Calculated properties

compound & symmetry & functional & conventional cell volume (Z = 4) [Å³] \\
\hline
CaPtBr$_5$ & C2/c & r2SCAN+rVV10 & 813.4 \\